Calculated properties

- monoclinic ZrO2 (P21/c), Ge on Zr's site next to Ta on Zr's site: HSE (remark: some electrons of Ge_Zr–Ta_Zr(-2) may be the host's own) E(−/2−) - E_VBM 4.90 eV, E_CBM - E(−/2−) 0.31 eV
- schafarzikite-type MgSb₂O₄, H in an interstitial position: DD-RSH-CAM E(+/−) - E_VBM 3.60 eV, E_CBM - E(+/−) 0.67 eV
- BaAgScSe₃ (P2₁/m, No. 11), K atom occupying a Ba lattice site: r2SCAN+rVV10 with HSE06 band edges E(0/−) - E_VBM 0.03 eV, E_CBM - E(0/−) 1.39 eV
- amorphous Al₂HfO₅, O self-interstitial, mean over sites: HSE (remark: this method failed its lab check; a learned potential made the glass) E(0/−) - E_VBM 2.12 eV, E_CBM - E(0/−) 3.61 eV, E(−/2−) - E_VBM 1.57 eV, E_CBM - E(−/2−) 4.16 eV, E(0/2−) - E_VBM 1.85 eV, E_CBM - E(0/2−) 3.88 eV
- GeNb₂O₆ (Cc, No. 9), As atom occupying a Ge lattice site: r2SCAN with HSE06 band edges (remark: further charges may be stable) E(+/0) - E_VBM 2.33 eV
- Sr2ZnWO6 (P21/c), Zn on W's site: HSE (remark: The perfect crystal gains by a distortion that a defect or a carrier set off in another calculation, so it is probably unstable at 0 K, and these numbers are for the undistorted form) E(+/−) - E_VBM 1.18 eV, E_CBM - E(+/−) 3.41 eV, E(−/2−) - E_VBM 1.30 eV, E_CBM - E(−/2−) 3.29 eV, E(2−/3−) - E_VBM 1.86 eV, E_CBM - E(2−/3−) 2.72 eV
- Sc2Se2S (C2/m), Mg on Sc's site, site 2d at 0 0.5 0.5: HSE E(0/−) - E_VBM 0.01 eV, E_CBM - E(0/−) 1.52 eV
- β-Ca₃Al₂N₄, Mn atom occupying an Al lattice site: r2SCAN with HSE06 band edges E(0/−) - E_VBM 2.14 eV, E_CBM - E(0/−) 1.61 eV